{"compound": "TiW", "space_group": "Cmmm", "method": "DFT-PBEsol", "volume of the conventional unit cell [Å³]": 62.54, "number of atoms in the cell": 4}
{"compound": "HfZrSe₂Te₂", "space_group": "P6̄m2", "method": "optB88-vdW", "volume of the conventional unit cell [Å³]": 170.1, "number of formula units Z": 1}
{"compound": "NaBaLaI6", "space_group": "P3", "method": "r²SCAN+rVV10", "volume of the conventional unit cell [Å³]": 341.7, "number of formula units Z": 1}
{"compound": "Pd4Co4Si3Ge", "space_group": "Pm", "method": "PET-OMat-S (machine-learned potential)", "volume of the conventional unit cell (12 atoms) [Å³]": 154.1}
{"compound": "TiCu2", "space_group": "P6/mmm", "method": "SCAN+rVV10", "remark": "doubtful: the cell isn't fully relaxed", "volume of the conventional unit cell (Z = 1) [Å³]": 38.14}
{"compound": "TiSiC2", "space_group": "P3m1", "method": "PET-OMAD-S (machine-learned potential)", "volume of the conventional unit cell (4 atoms) [Å³]": 46.37}
{"compound": "As₄Se₃", "space_group": "R3̄m", "method": "DFT (LDA)", "remark": "doubtful: it relaxed to a cell whose proportions differ from the given one's by over 8%", "volume of the conventional unit cell (hexagonal axes) [Å³]": 445.7, "number of atoms in the cell": 21, "volume per atom [Å³]": 21.22}
{"compound": "ScAlN2", "space_group": "P63mc", "method": "DFT-HSE06", "volume of the conventional unit cell (8 atoms) [Å³]": 90.16, "volume per atom [Å³]": 11.27}
{"compound": "Sc₂Mn₂SiGe", "space_group": "Pmn2₁", "method": "MACE-MPA-0 (machine-learned potential)", "remark": "not the ground state", "volume of the conventional unit cell [Å³]": 195.5, "number of atoms in the cell": 12}
{"compound": "AgIn₂Sn₂", "space_group": "Fmm2", "method": "PET-OMAD-S (machine-learned potential)", "volume of the conventional unit cell (Z = 4) [Å³]": 474.4}
{"compound": "BeMnO₂", "space_group": "Pna2₁", "method": "r²SCAN+U", "volume of the conventional unit cell [Å³]": 152.8, "number of atoms in the cell": 16, "volume per atom [Å³]": 9.550}
{"compound": "CrB-type ScSi", "space_group": "Cmcm", "method": "DFT-r2SCAN", "volume of the conventional unit cell [Å³]": 144.6, "number of atoms in the cell": 8}
{"compound": "Li₂PbS₃", "space_group": "Imm2", "method": "DFT (LDA)", "volume of the conventional unit cell (12 atoms) [Å³]": 260.3}
{"compound": "Mg₃PtAu₂", "space_group": "P4/mmm", "method": "DFT-r2SCAN", "volume of the conventional unit cell (Z = 1) [Å³]": 100.9}
{"compound": "NiCoO₃", "space_group": "R3̄", "method": "DFT-r2SCAN", "volume of the conventional unit cell (hexagonal axes) [Å³]": 261.9, "number of atoms in the cell": 30}
{"compound": "cubic ScN", "method": "DFT (LDA)", "volume of the conventional unit cell [Å³]": 86.99, "number of formula units Z": 4, "volume per atom [Å³]": 10.87}
{"compound": "LaIBr₂", "space_group": "Cmc2₁", "method": "vdW-DF3-opt2", "volume of the conventional unit cell (Z = 4) [Å³]": 544.1}
{"compound": "NaAgGa₂Te₄", "space_group": "I4̄", "method": "DFT-HSE06", "volume of the conventional unit cell [Å³]": 521.4, "number of formula units Z": 2}
{"compound": "LiBeAs", "space_group": "P4/nmm", "method": "PET-OMat-S (machine-learned potential)", "volume of the conventional unit cell [Å³]": 86.88, "number of atoms in the cell": 6, "volume per atom [Å³]": 14.48}
{"compound": "BaMn2V2O8", "space_group": "R-3", "method": "PBE+U", "volume of the conventional unit cell (hexagonal axes, Z = 3) [Å³]": 544.8, "volume per atom [Å³]": 13.97}
{"compound": "CsCuZrSe₃", "space_group": "Cmcm", "method": "r²SCAN+rVV10", "volume of the conventional unit cell (Z = 4) [Å³]": 633.8, "volume per atom [Å³]": 26.41}
{"compound": "Zn₆PAs₃", "space_group": "R3̄m", "method": "DFT (LDA)", "volume of the conventional unit cell (hexagonal axes) [Å³]": 565.7, "number of formula units Z": 3}
{"compound": "Zr3Ti3Ge2Si", "space_group": "P-62m", "method": "DFT (LDA)", "volume of the conventional unit cell (9 atoms) [Å³]": 153.3}
{"compound": "Ti₆Nb₄CoPd", "space_group": "I4/mmm", "method": "DFT (LDA)", "volume of the conventional unit cell [Å³]": 370.7, "number of formula units Z": 2, "volume per atom [Å³]": 15.45}
{"compound": "PbSc₂Te₃Se", "space_group": "Pnma", "method": "DFT-r2SCAN", "volume of the conventional unit cell [Å³]": 825.2, "number of atoms in the cell": 28}
{"compound": "Mg2LaSi2", "space_group": "P4/mmm", "method": "PET-OMAD-S (machine-learned potential)", "volume of the conventional unit cell [Å³]": 105.1, "number of formula units Z": 1}
{"compound": "ScCu₂Si₂", "space_group": "I4/mmm", "method": "DFT-r2SCAN", "volume of the conventional unit cell (Z = 2) [Å³]": 144.9}
{"compound": "SrCa₂LaNi", "space_group": "P4/mmm", "method": "optB86b-vdW", "volume of the conventional unit cell (Z = 1) [Å³]": 175.7}
{"compound": "BaAgGa₃", "space_group": "I4mm", "method": "SCAN+rVV10", "volume of the conventional unit cell (10 atoms) [Å³]": 224.6}
{"compound": "Ni₅PbGeBi", "space_group": "I4mm", "method": "r²SCAN+rVV10", "volume of the conventional unit cell [Å³]": 258.9, "number of formula units Z": 2, "volume per atom [Å³]": 16.18}
{"compound": "BaAu₃TlIn₂", "space_group": "Pm", "method": "DFT-r2SCAN", "volume of the conventional unit cell [Å³]": 349.8, "number of formula units Z": 2}
{"compound": "Sr₂UCdO₆", "space_group": "Fm3̄m", "method": "DFT-r2SCAN", "volume of the conventional unit cell [Å³]": 621.3, "number of atoms in the cell": 40}